crystal & symmetry & method & unit-cell volume [Å³] & number of formula units Z & volume per atom [Å³] \\
\hline
trigonal Se4SnTi & #156 & PBE+D3(BJ) & 140.8 & 1 & 23.47 \\